Calculated properties

[WC] Ca4ClF7 (Pm, #6): conventional cell volume (Z = 1) = 179.5 Å³
[MACE-MPA-0 (machine-learned potential)] Fe4Co (C2/m, #12): unit-cell volume (10 atoms) = 118.0 Å³
[DFT-r2SCAN] LaAgAl (Imm2, #44): unit cell volume (12 atoms) = 290.5 Å³, volume per atom = 24.21 Å³
[DFT-HSE06] CaCo3SnGe (P-6m2, #187): volume of the conventional unit cell = 96.17 Å³, number of formula units Z = 1
[r²SCAN+U] inverse spinel Fe2TiO4 (Imma, #74): unit cell volume (Z = 4) = 313.0 Å³
[DFT-r2SCAN] LiBC2O6 (C2, #5): volume of the conventional unit cell (20 atoms) = 213.2 Å³
[DFT-PBEsol] InS (P63mc, #186): unit cell volume (4 atoms) = 107.7 Å³
[DFT-r2SCAN] PbAl2HfO6 (I-42m): volume of the conventional unit cell = 205.8 Å³, number of formula units Z = 2
[HSE06+D3] ScBrI2 (Cm, #8): volume of the conventional unit cell = 368.0 Å³, number of formula units Z = 2, volume per atom = 46.00 Å³
[r²SCANh] Ra2AcAsO6 (Fm-3m, #225): conventional cell volume (Z = 4) = 632.8 Å³
[DFT-PBEsol] Ga5As4Sb (Cm): volume of the unit cell = 475.1 Å³, number of formula units Z = 2
[DFT-r2SCAN] Ba14Ir3Au6 (P3m1, #156): cell volume (Z = 1) = 889.4 Å³, volume per atom = 38.67 Å³
[DFT-r2SCAN] W2IrB2 (P4/mbm, #127): unit cell volume (10 atoms) = 113.0 Å³
[DFT-r2SCAN] NdMnIrSi2 (I-4m2, #119): conventional cell volume (10 atoms) = 170.8 Å³
[DFT-HSE06] CaScInO4 (Pnma, #62): unit cell volume = 339.6 Å³, number of atoms in the cell = 28, volume per atom = 12.13 Å³
[DFT-HSE06] Pd4Cu (Fmmm): conventional cell volume = 287.9 Å³, number of formula units Z = 4